Calculated properties

r²SCAN+rVV10 run on RbFeSe2 (C2/c, No. 15) finished: volume of the conventional unit cell = 464.0 Å³, number of atoms in the cell = 16, volume per atom = 29.00 Å³
HSE06 run on Ru3PtAl4 (Pmmm, No. 47) finished: volume of the conventional unit cell (Z = 1) = 106.5 Å³